| compound | symmetry | method | absorption of a small sphere in water (400 to 700 nm) [μm²/μm³] | absorption of a small sphere in water (700 to 1350 nm) [μm²/μm³] |
|---|---|---|---|---|
| Ni12ZnB5 | Immm | DFT (r2SCAN) | 17 | 4.2 |
| Mg$_4$TaRh$_5$ | P4/mmm, No. 123 | DFT (r2SCAN) | 20 | 5.8 |
| TiNbPd$_{14}$ | P4/mmm, No. 123 | DFT (r2SCAN) | 10 | 3.3 |
| Nb$_2$CrFe | Fm$\bar{3}$m, No. 225 | DFT (r2SCAN) | 9.0 | 2.7 |
| Ba$_2$PtGa | R3m, No. 160 | r²SCAN+rVV10 | 38 | 7.4 |
| Y$_3$Pt$_8$Zn | R3m, No. 160 | DFT (r2SCAN) | 13 | 5.6 |
| Sc$_2$NbRu$_3$ | Cmmm, No. 65 | DFT (r2SCAN) | 9.1 | 4.9 |
| Pd$_5$Al$_2$ | Ibam, No. 72 | DFT (r2SCAN) | 19 | 5.5 |